Calculated properties

Crystal  Symmetry  Theory  Total magnetic moment [μB per formula unit]
rhombohedral TlAgF4  R-3m, no. 166  HSEsol  0.00